rhombohedral molybdenum(III) oxide (#167)
functional: HSE06
phonon mean free path at 50% cumulative lattice thermal conductivity at room temperature (BTE, HSE06): 15.2 nm
τ_4ph⁻¹/τ_tot⁻¹ for heat-carrying phonons at room temperature (HSE06, Boltzmann equation): 19.4 %
relative increase in HSE06 κ_ph at room temperature with all elements monoisotopic: 2.22 %

RhGeTe (Pbca), Rh vacancy
functional: r²SCAN with HSE06 band edges
donor level (1+/0) above E_v: 0.38 eV
donor level (1+/0) below E_c: 0.28 eV